* WSi2N4 [#194]: r²SCAN+rVV10 B0 142 GPa
* BaCd2Sb2 [P-3m1]: PBEsol B0 41 GPa
* HgZn2S2Te [#156], on the lattice of Cd2HgS2Te: PBEsol B0 27 GPa
* BeZnSe2 (beryllium zinc selenide) [#115]: PET-OMAD-S (machine-learned potential) B0 69 GPa
* Ti-Ru-Os compound Ti3RuOs2 [#164]: PET-OMAD-S (machine-learned potential) B0 224 GPa
* NbBeB (niobium beryllium boride) [#187]: r2SCAN B0 235 GPa
* KCrO2 [R-3m]: r2SCAN B0 129 GPa
* Ta-Ru-Al compound TaRu2Al [#123]: MACE-MPA-0 (machine-learned potential) B0 268 GPa